Simulation summary

NaMg3(HAsO4)2(AsO4) (C2/c, no. 15); r²SCAN; energy above the convex hull 0.0 meV atom⁻¹; cohesive energy per atom 4.51 eV atom⁻¹; crystal density 3.72 g/cm³